Calculated properties

| Formula | Symmetry | System | Theory | Remark | Result |
|---|---|---|---|---|---|
| Al1 Se4 Te1 | P2/m | - | r²SCAN+rVV10 | - | imaginary part of the interband dielectric function at 3 eV 14; imaginary part of the interband dielectric function at 5 eV 6.0 |
| WB2 on Ge(111) | - | - | r2SCAN meta-GGA | - | interface energy 1.56 J/m² |
| Y3Al4Ge2 | P-62m | - | r2SCAN meta-GGA | - | shortest Al–Al bond length 2.71 angstrom; closest Al–Ge contact distance 2.74 angstrom; closest Y–Al contact distance 2.86 angstrom |
| Bi3 O16 Sb1 V4 | P2 | under biaxial strain of -0.8% in the (100) plane | r2SCAN meta-GGA | doubtful | hole effective mass (harmonic mean over directions) 1.345 mₑ |